palladium selenite (P21/m)
functional: r2SCAN+rVV10
mean phonon Γ/ω (r2SCAN+vdW, 300 K): 0.9 %
maximum-to-minimum directional phonon thermal conductivity ratio at room temperature from vdW-corrected r²SCAN: 3.4
MFP below which phonons contribute 50% of κ_lat at room temperature (r²SCAN, BTE): 37.8 nm
average lattice thermal conductivity κ_L at room temperature without isotope scattering (Boltzmann transport equation, r2SCAN): 8.62 W m⁻¹ K⁻¹
4-phonon to total scattering rate ratio for heat-carrying modes (phonon BTE, r2SCAN, 300 K): 8 %
lattice thermal conductivity along the most conductive direction at room temperature (dispersion-corrected r2SCAN): 11.4 W m⁻¹ K⁻¹